r2SCAN+rVV10 predicts that melt-quenched amorphous HfO$_{2}$–GeO$_{2}$–Ta$_{2}$O$_{5}$ (65.2 mol% HfO$_{2}$, 24.3 mol% GeO$_{2}$, 10.5 mol% Ta$_{2}$O$_{5}$) (remark: a learned potential made the glass; this method failed its lab check; its conductivities tend to be low) has a vibrational thermal conductivity at 100 K in the Allen–Feldman model of 0.373 W/m·K, a vibrational thermal conductivity at 150 K in the Allen–Feldman model of 0.506 W/m·K, a vibrational thermal conductivity at 200 K in the Allen–Feldman model of 0.607 W/m·K, a vibrational thermal conductivity at 250 K in the Allen–Feldman model of 0.683 W/m·K, a vibrational thermal conductivity at 400 K in the Allen–Feldman model of 0.813 W/m·K and a vibrational thermal conductivity at 500 K in the Allen–Feldman model of 0.855 W/m·K.
r²SCAN predicts that hexagonal Ru$_{7}$B$_{3}$ [P6$_{3}$mc, #186] (600 K) has a frequency at 50% cumulative lattice thermal conductivity of 72 1/cm and a frequency at 90% cumulative lattice thermal conductivity of 169 1/cm.
r2SCAN+SOC gives arsenopyrite-type RhP2 [P21/c] (remark: The undoped crystal's own electrons and holes change the coefficient by 10 μV/K or more up to 10¹⁹ per cm³ at 600 K and up to 10¹⁹ at 900 K, and the second set's often at heavier doping and lower temperature too. Those values hang on the gap, and on giving electrons and holes the same relaxation time. r2SCAN usually makes a gap too narrow. HSE06 gives these bands a gap of 0.81 eV) a thermoelectric power of the undoped crystal along its lowest-resistivity direction at room temperature of 559 μV/K, a thermoelectric power of the undoped crystal along its lowest-resistivity direction at 600 K of 333 μV/K, a thermoelectric power of the undoped crystal along its lowest-resistivity direction at 900 K of 237 μV/K, an intrinsic thermopower along the second most conductive direction at room temperature of 639 μV/K, an intrinsic thermopower along the second most conductive direction at 600 K of 380 μV/K and an intrinsic thermopower along the second most conductive direction at 900 K of 282 μV/K.
r²SCAN gives tetragonal Fe$_{4}$CoPt$_{3}$ [I4/mmm, #139] a density of states at the Fermi energy including spin-orbit interaction of 0.86 per eV per atom and a cohesive energy E$_{c}$ including the spin-orbit interaction of 5.06 eV/atom.
r²SCAN gives orthorhombic LaRh$_{2}$B$_{2}$ [Fddd, #70] a B$_{0}$ of 171 GPa.
HSE06 predicts that melt-quenched amorphous SiO$_{2}$–Al$_{2}$O$_{3}$–La$_{2}$O$_{3}$ (77.3 mol% SiO$_{2}$, 17.2 mol% Al$_{2}$O$_{3}$, 5.5 mol% La$_{2}$O$_{3}$) (remark: a learned potential made the glass) has a calculated gap with tail states of 5.887 eV.
r2SCAN+rVV10 predicts that I4$_{1}$/amd TiO$_{2}$(112) on top of P4$_{2}$/nmc ZrO$_{2}$(100), coincidence cell 2 has a W$_{sep}$ of 1.38 J/m², a shortest interfacial contact distance of 1.78 Å and an interfacial dipole of 1.52 eV.
r²SCAN predicts that hexagonal CaPtZn [P$\bar{6}$2m, #189] has a V/N of 19.6 Å3/atom.
r2SCAN+rVV10 gives monoclinic UHo2Tl2Se6 [C2/m, #12] a U spin moment magnitude (with SOC, without 4f moments) of 1.89 μB.
HSE06+SOC predicts that CB electrons in orthorhombic Ba$_{2}$ZnS$_{3}$ [Pnma, #62] has a thermopower S with 1e+18 carriers/cm³ at room temperature of -436 μV/K, a thermopower S with 1e+19 carriers/cm³ at room temperature of -244 μV/K, a thermopower S with 1e+20 carriers/cm³ at room temperature of -88 μV/K and a thermopower S with 1e+21 carriers/cm³ at room temperature of -26 μV/K.
r²SCAN gives BaAg2Au9 [R-3m] a Drude plasma frequency of 4.95 eV, an rms electron group velocity at E$_{F}$ of 8.64 ×10⁵ m/s, a figure of merit ρ$_{0λ}$ of 18.1 ×10⁻¹⁶ Ω m², a smallest intraband plasma frequency of 4.66 eV, a max. plasma freq. of 5.48 eV and a product of resistivity and electron mean free path along the most favourable axis of 14.8 ×10⁻¹⁶ Ω m².
HSE06+SOC predicts that orthorhombic Ca$_{3}$GeO [Pnma, #62] has an intrinsic Seebeck coefficient along the a axis at 900 K of 16 μV/K.